AuGaS2 (gold gallium sulfide) [R-3m, rhombohedral], T = 600 K
functional: r2SCAN
lattice contribution to the thermal conductivity along a within one grain of size 100 nm: 1.9 W/m-K
b-axis κph within one 100 nm crystallite: 1.9 W/m-K
single-grain lattice thermal conductivity κl (c axis, 100 nm grain): 3.5 W/m-K

Pb4SnTe5 (lead tin telluride) [R-3m, rhombohedral], (0001) plane strained biaxially by -3%
functional: GFN1-xTB (tight binding)
lowest zone-center optical phonon frequency (negative if imaginary): 47.66 1/cm

Ca5Au2N4 (calcium gold nitride) [P4/ncc, tetragonal]
functional: r2SCAN
shear modulus: 34.7 GPa
Young's modulus (Y): 89.8 GPa
Poisson ratio (ν): 0.29
density: 5.23 g cm⁻³
incompressibility K: 70.9 GPa
universal anisotropy: 0.52

ZrTi7N8 (zirconium titanium nitride) [Fm-3m, cubic], Al at infinite dilution
functional: r2SCAN
remark: it replaces Zr; with a chemical potential of -2.88 eV for the replaced atom
heat of solution ΔH_sol from the pure element: -1.69 eV

HfTiZnN [Cmcm]
functional: PBEsol+DMFT
largest lasting magnetic moment of any d shell in the paramagnetic regime: 0.111 μ_B
largest equal-time local magnetic moment of any d shell: 1.534 μ_B
QP mass enhancement: 1.095

Rb2IrBr2Cl4 [I4/mmm, tetragonal]
functional: HSE06
largest sphere-integrated Ir moment magnitude: 0.60 μ_B

MnZr2TiS6 (manganese zirconium titanium sulfide) [R3, rhombohedral]
functional: HSE06
computed Eg: 0.11 eV

Sc2Rh3In2 [R-3m]
functional: r2SCAN
optical dielectric constant (real part, 633 nm): 1.7
ε2 at 633 nm: 15

Sr3Al2P4 (strontium aluminum phosphide) [C2/c, monoclinic], hole-type charge carriers
functional: HSE06 + spin-orbit coupling
thermoelectric power at 900 K and a carrier density of 1e+18 cm⁻³: 586 μV/K
thermoelectric power at 900 K and a carrier density of 1e+19 cm⁻³: 389 μV/K
thermoelectric power at 900 K and a carrier density of 1e+20 cm⁻³: 202 μV/K
thermoelectric power at 900 K and a carrier density of 1e+21 cm⁻³: 71 μV/K

Fr2ScInI6 (francium scandium indium iodide) [Fm-3m, cubic]
functional: PBEsol
bulk modulus B: 15 GPa

LaNiIrGe2 (lanthanum nickel iridium germanide) [P4/nmm, tetragonal]
functional: r2SCAN
La 5d orbital occupancy per atom: 2.2
centroid of the occupied La 5d PDOS (EF = 0): -3.01 eV
La 4f orbital occupancy per atom: 0.2
centroid of the occupied La 4f PDOS (EF = 0): -2.05 eV
Ni 3d orbital occupancy per atom: 8.9
centroid of the occupied Ni 3d PDOS (EF = 0): -2.09 eV

Cs2NaNiBr6 (cesium sodium nickel bromide) [P-3m1, trigonal]
functional: HSE06
computed Eg: 0.00 eV